Simulation summary

Within DFT-HSE06, monoclinic InVO4 in C2/m is found to have an electronic permittivity of 3.65, a refractive index of 1.91, a birefringence of 0.006, a reflectance below the gap of 0.098 and an electronic polarisability of 9.27 Å³ per formula unit.